DFT results

At the DFT (r2SCAN) level, Ge2 O7 Sm2 [Fd-3m] (remark: 4f moments left out) shows a total magnetic moment of 0.00 μB/formula unit.
According to DFT (r2SCAN), MgTi2N3 [P-3m1] has a total magnetic moment of 0.00 μB/formula unit.
According to HSE06+D3, claudetite (As2O3) [P21/c] has a total magnetic moment of 0.00 μB/formula unit.
According to DFT-PBEsol, N6 Nb1 Sc1 Zr4 [C2/m] has a total magnetic moment of 0.00 μB/formula unit.
According to DFT-PBEsol, FePt2Ag [P4/mmm] (remark: other calculations of this phase find no net moment) has a total magnetic moment of 3.48 μB/formula unit.
At the DFT (r2SCAN) level, K5 Li1 Na2 Si8 [Pbca] shows a total magnetic moment of 0.00 μB/formula unit.
According to optB88-vdW, Cl3 I3 Ti2 [Amm2] has a total magnetic moment of 0.00 μB/formula unit.
At the DFT (r2SCAN) level, Al1 Na1 O8 S2 [C2/m] shows a total magnetic moment of 0.00 μB/formula unit.
According to DFT-PBE, Ba2EuI4Br2 [P-1] has a total magnetic moment of 7.00 μB/formula unit.
According to DFT (r2SCAN), Bi1 Fe2 N1 Sb1 Sr2 [Cm] has a total magnetic moment of 0.3 μB/formula unit.
At the DFT (LDA) level, Co3 Mn3 Si2 [P-4m2] (remark: another spin order may be lower) shows a total magnetic moment of 8.94 μB/formula unit.
According to DFT (r2SCAN), VCoB3 [Cmcm] (remark: the magnetic order is undecided) has a total magnetic moment of 0.2 μB/formula unit.